DFT results

| Formula | Space group | Method | Remark | Result |
|---|---|---|---|---|
| Cs$_2$AgYCl$_6$ | Fm$\bar{3}$m, #225 | r2SCAN+rVV10 | - | volume of the conventional unit cell (40 atoms) 1199 Å³ |
| HgIn$_2$Se$_3$ | Pmma, #51 | r2SCAN+rVV10 | - | volume of the conventional unit cell (Z = 2) 373.7 Å³ |
| Rb2TiF4Cl2 | C2/m | r2SCAN+D3(BJ)-ATM | - | volume of the conventional unit cell 371.8 Å³; number of formula units Z 2; volume per atom 20.66 Å³ |
| In$_5$GaN$_6$ | P3m1, #156 | r2SCAN | - | volume of the conventional unit cell (12 atoms) 178.7 Å³ |
| MgIn3 | I4/mmm | HISS | - | volume of the conventional unit cell (Z = 2) 195.2 Å³ |
| FePb$_2$TaO$_6$ | Pmma, #51 | PBEsol | not the ground state | volume of the conventional unit cell (Z = 2) 252.6 Å³ |
| SrMgNiH4 | P213 | r2SCAN | - | volume of the conventional unit cell (28 atoms) 324.5 Å³ |
| PbCdOCl$_2$ | P2$_1$/c, #14 | HSE06 | - | volume of the conventional unit cell 471.7 Å³; number of atoms in the cell 20 |
| IrRhPt$_{10}$ | C2/m, #12 | PBEsol | - | volume of the conventional unit cell (Z = 2) 355.8 Å³ |
| YGaN$_2$ | R$\bar{3}$m, #166 | optB88-vdW | - | volume of the conventional unit cell (hexagonal axes, 12 atoms) 148.0 Å³ |
| LiNa$_2$F$_6$ | P321, #150 | SevenNet-l3i5 (machine-learned potential) | doubtful: it relaxed to a cell whose proportions differ from the given one's by over 8% | volume of the conventional unit cell 111.7 Å³; number of formula units Z 1 |
| ZnWO$_4$ | P2/c, #13 | r2SCAN | - | volume of the conventional unit cell (12 atoms) 131.5 Å³ |